InGaAlP3 (space group P3m1)
functional: LDA
volume of the conventional unit cell (Z = 1): 128.9 Å³

SnZn4Se2Te3 (space group R3m)
functional: PBEsol
unit cell volume (hexagonal axes, 30 atoms): 753.7 Å³

InGaGe (space group P63/mmc)
functional: PBEsol
cell volume V (6 atoms): 132.2 Å³
volume per atom: 22.04 Å³

In6Al5GaS6Se6 (space group P31m)
functional: PET-OMat-S+D3(BJ) (machine-learned potential)
unit-cell volume (24 atoms): 602.0 Å³

KLiSe (space group P4/nmm)
functional: PBE+D4
unit cell volume: 144.5 Å³
number of atoms in the cell: 6
volume per atom: 24.09 Å³

Ta4Ir5 (space group Immm)
functional: r2SCAN
volume of the unit cell: 284.4 Å³
number of atoms in the cell: 18

NaAuF4 (space group P42/m)
functional: r2SCAN
unit cell volume: 208.6 Å³
number of formula units Z: 2
volume per atom: 17.38 Å³

W (space group P6/mmm)
functional: GAM
volume of the unit cell: 48.92 Å³
number of atoms in the cell: 3

Sr3Ga2N2H (space group I4/mmm)
functional: r2SCAN
unit cell volume: 301.0 Å³
number of atoms in the cell: 16

Sr23CdNi24O72 (space group Cm)
functional: r2SCAN+U
unit-cell volume: 2878 Å³
number of formula units Z: 2

Ba2SrMoO6 (space group P21/c)
functional: r2SCANh
volume of the conventional unit cell (20 atoms): 313.2 Å³
volume per atom: 15.66 Å³

CsNaMnCl6 (space group P312)
functional: r2SCAN+U+rVV10
unit cell volume: 284.6 Å³
number of atoms in the cell: 9
volume per atom: 31.62 Å³